Hf4NiZn in Cmmm, No. 65 by MACE-MPA-0 (machine-learned potential) -> cell volume (Z = 2) 227.2 Å³, volume per atom 18.93 Å³
YRu3B2 in P6/mmm by PBEsol -> cell volume (6 atoms) 77.16 Å³, volume per atom 12.86 Å³
NaCu4Sb2 in R-3m, No. 166 by r²SCAN+rVV10 -> cell volume (hexagonal axes, Z = 3) 387.9 Å³
ScAlCO in P63mc, No. 186 by LDA -> cell volume 89.55 Å³, number of atoms in the cell 8
TiNb3C4 in Pm-3m, No. 221 by PBEsol -> cell volume 86.04 Å³, number of formula units Z 1
SnMoTe4 in P2/m, No. 10 by LDA -> cell volume (Z = 1) 166.6 Å³
MgYScAu2 in I-4m2 by r²SCAN -> cell volume 222.5 Å³, number of formula units Z 2, volume per atom 22.25 Å³
Na2CdSe2 in P-4m2 by r²SCAN+rVV10 -> cell volume (5 atoms) 120.7 Å³